compound  symmetry  method  Zn 3d projected DOS at the Fermi level (states/eV per Zn atom)
Mg6Zn5  C2/m  r²SCAN  0.004